According to DFT (PBEsol), a Ga-on-Si substitution (Ga_Si) in calcium aluminum silicide CaAl2Si2 in P-3m1 (Ga doping level: 16.7%) (remark: doubtful) has an average of the 4 shortest interatomic distances from the doping site of 2.572 angstrom.